Computed values

| Formula | Symmetry | Theory | Main peak of electron energy loss by TDDFT [eV] |
|---|---|---|---|
| BaMn₂Ru₄O₁₁ | C2/c | time-dependent r2SCAN | 28.6 |
| dilithium cuprate (Li₂CuO₂) | Immm | time-dependent r2SCAN | 22.5 |